Computed values

r²SCAN run on YPt2ZnGa2 [P-3m1] finished: mean atoms-in-molecules (AIM) basin volume for Y = 15.0 Å3, mean atoms-in-molecules (AIM) basin volume for Pt = 24.7 Å3, mean atoms-in-molecules (AIM) basin volume for Zn = 12.4 Å3, mean atoms-in-molecules (AIM) basin volume for Ga = 14.4 Å3
r²SCAN run on CuLa2Si3 [Imm2, no. 44] finished: mean atoms-in-molecules (AIM) basin volume for La = 22.1 Å3, mean atoms-in-molecules (AIM) basin volume for Cu = 18.2 Å3, mean atoms-in-molecules (AIM) basin volume for Si = 21.8 Å3
r²SCAN run on Mg2B2O5 [P21/c] finished: mean atoms-in-molecules (AIM) basin volume for Mg = 4.7 Å3, mean atoms-in-molecules (AIM) basin volume for B = 1.5 Å3, mean atoms-in-molecules (AIM) basin volume for O = 14.7 Å3
r²SCAN run on WMo2Cr3 [Cmmm] finished: mean atoms-in-molecules (AIM) basin volume for W = 17.1 Å3, mean atoms-in-molecules (AIM) basin volume for Mo = 15.7 Å3, mean atoms-in-molecules (AIM) basin volume for Cr = 11.1 Å3